DFT results

With GLLB-SC, we obtain for SbAs<sub>3</sub>Se<sub>6</sub> [P2<sub>1</sub>/m, #11] (under uniaxial strain of +0.8% in the [100] direction) a calculated band gap of 1.04 eV. With r2SCAN, we obtain for the (20-1) surface of Sr4Ti5Si4O22 [C2/m] (ending in half a plane of O over TiO2, from the bulk band edges) a surface electron affinity of 5.35 eV.